[r2SCAN] LaFe2Co2B (Cmm2): ΔE_hull = 175 meV atom⁻¹, cohesive energy = 4.92 eV/atom, DOS(E_F) = 0.46 per eV per atom, γ_band = 6.48 mJ/(mol K²), density ρ = 7.70 g/cm^3
[r2SCAN] Y3C4 (P4/mnc): S_vib at 50 K = 8.4 J/(mol K), S_vib at 100 K = 36.4 J/(mol K), S_vib at 200 K = 96.6 J/(mol K), S_vib at 298 K = 145.6 J/(mol K), S_vib at 600 K = 248.5 J/(mol K), S_vib at 1000 K = 331.8 J/(mol K)